Calculated properties

With GGA-PBEsol, we obtain for CrNi5 in P-62m a cell volume (Z = 1) of 62.49 Å³. Calculations on AuCu3-type TmIn$_3$ with r2SCANh yield a cell volume V (4 atoms) of 95.40 Å³. With optB88-vdW, we obtain for SnSeTe in P$\bar{3}$m1, No. 164 a unit cell volume (6 atoms) of 177.3 Å³ and a volume per atom of 29.56 Å³. Calculations on WMoTe$_4$ (tungsten molybdenum telluride) in P2$_1$/m, No. 11 with r2SCAN+D3(BJ) yield a volume of the unit cell of 310.9 Å³ and a number of atoms in the cell of 12. With GGA-PBE, we obtain for simple cubic Bi in Pm-3m a unit cell volume of 35.21 Å³, a number of atoms in the cell of 1 and a volume per atom of 35.21 Å³. Calculations on Sn$_2$SSe in R$\bar{3}$m, No. 166 with r²SCAN yield a unit-cell volume (hexagonal axes) of 310.1 Å³ and a number of atoms in the cell of 12. With SevenNet-l3i5 (machine-learned potential), we obtain for Fe$_3$CoPd$_4$ intermetallic in P4/mmm, No. 123 a unit cell volume of 111.4 Å³ and a number of formula units Z of 1. With r²SCAN, we obtain for RbCrV2O7 in P2/c a conventional cell volume of 275.2 Å³ and a number of formula units Z of 2.